We ran DFT (r2SCAN) on cubic Na2RuBr6 in Fm-3m, no. 225 and found that its unit cell volume is 1047 Å³, its number of atoms in the cell is 36 and its volume per atom is 29.10 Å³.
We ran PET-MAD-S 1.6 (machine-learned potential) on monoclinic SrCa2Cu9 in C2/m, no. 12 and found that its unit cell volume is 389.6 Å³ and its number of atoms in the cell is 24.
We ran hybrid DFT (HSE06) on tetragonal SrCuScN in P4/nmm, no. 129 and found that its unit cell volume is 160.0 Å³, its number of formula units Z is 2 and its volume per atom is 20.00 Å³.
When orthorhombic HfSi5C4Ge2 in Pmm2, no. 25 is calculated with DFT-PBE, the unit cell volume (Z = 1) is 173.3 Å³ and the volume per atom is 14.44 Å³.
We ran PET-OMat-S (machine-learned potential) on YV3O6 in R3 and found that its unit cell volume (hexagonal axes) is 346.3 Å³ and its number of atoms in the cell is 30.
When tetragonal HfTiSe in P4/nmm, no. 129 is calculated with r2SCAN+rVV10, the unit cell volume (6 atoms) is 115.6 Å³ and the volume per atom is 19.27 Å³.
We ran hybrid DFT (HSE06) on trigonal SrOs2O6 in P-31m, no. 162 and found that its unit cell volume (9 atoms) is 126.1 Å³.
We ran MACE-MPA-0 (machine-learned potential) on triclinic Al4Co in P-1, no. 2 and found that its unit cell volume (Z = 1) is 73.20 Å³.
We ran optB88-vdW on Cd2STe in P3m1 and found that its unit cell volume (4 atoms) is 125.6 Å³.
When cubic YScPtPd in F-43m, no. 216 is calculated with DFT (r2SCAN), the unit cell volume (Z = 4) is 312.5 Å³ and the volume per atom is 19.53 Å³.
We ran PET-MAD-S 1.6 (machine-learned potential) on trigonal C4Nb7Mo in P3m1, no. 156 and found that its unit cell volume (12 atoms) is 167.4 Å³.
We ran DFT (r2SCAN) on tetragonal ScHfAg4 in P4/mmm, no. 123 and found that its unit cell volume (Z = 1) is 110.7 Å³.
When tetragonal Ti8Co3Ag in P4/mmm, no. 123 is calculated with PET-OMat-S (machine-learned potential), the unit cell volume (12 atoms) is 180.9 Å³.
When Sr3Ir in P6322 is calculated with r2SCAN+rVV10, the unit cell volume (Z = 2) is 318.8 Å³.
When tetragonal ordered CuCd0.5Zn0.5O2 in P4/mmm, no. 123 is calculated with DFT-PBEsol, the unit cell volume (8 atoms) is 82.90 Å³.
When Mo2WTe6 in C2/m is calculated with r2SCAN+rVV10, the unit cell volume (Z = 2) is 481.0 Å³.